Simulation summary

## La<sub>2</sub>Pd<sub>4</sub>Sn<sub>3</sub>Sb in P-4m2
r2SCAN results
energy above hull: 46 meV/atom
cohesive energy: 4.52 eV/atom
states at Fermi level: 0.58 per eV per atom
unenhanced Sommerfeld coefficient: 13.6 mJ/(mol K²)
density: 8.57 g/cm³
formation energy with spin-orbit coupling: -0.862 eV/atom

## BaGeAs<sub>2</sub> in I-42d
r²SCAN+rVV10 results
isochoric heat capacity (50 K): 43.6 J/(mol K)
isochoric heat capacity (100 K): 72.0 J/(mol K)
isochoric heat capacity (200 K): 90.4 J/(mol K)
isochoric heat capacity (298 K): 95.2 J/(mol K)
isochoric heat capacity (600 K): 98.8 J/(mol K)
isochoric heat capacity (1000 K): 99.2 J/(mol K)

## Ti<sub>9</sub>Ni<sub>2</sub>Ru<sub>18</sub>B<sub>8</sub> in P4/mbm
r2SCAN results
energy above hull: 37 meV/atom
cohesive energy: 6.37 eV/atom
states at Fermi level: 0.43 per eV per atom
unenhanced Sommerfeld coefficient: 37.0 mJ/(mol K²)
density: 8.96 g/cm³

## MoCu<sub>3</sub>Te<sub>4</sub> in P-43m
PBEsol+DMFT results
electronic heat capacity coefficient γ: 22.088 mJ/(mol K²)

## CsCoRuP<sub>2</sub> in I-4m2
r2SCAN results
energy above hull: 0.0 meV/atom
cohesive energy: 4.37 eV/atom
states at Fermi level: 0.33 per eV per atom
unenhanced Sommerfeld coefficient: 3.90 mJ/(mol K²)
density: 5.51 g/cm³

## Y<sub>2</sub>NiIr<sub>3</sub>Si<sub>4</sub> in P-4m2
r2SCAN results
energy above hull: 62 meV/atom
cohesive energy: 6.33 eV/atom
states at Fermi level: 0.48 per eV per atom
unenhanced Sommerfeld coefficient: 11.2 mJ/(mol K²)
density: 9.44 g/cm³
formation energy with spin-orbit coupling: -1.034 eV/atom

## IrZnSn<sub>4</sub> in C2/m
r2SCAN results
energy above hull: 144 meV/atom
cohesive energy: 3.63 eV/atom
states at Fermi level: 0.42 per eV per atom
unenhanced Sommerfeld coefficient: 5.88 mJ/(mol K²)
density: 9.41 g/cm³
formation energy with spin-orbit coupling: -0.012 eV/atom

## MoAl in Pm-3m
PBEsol+DMFT results
electronic heat capacity coefficient γ: 7.660 mJ/(mol K²)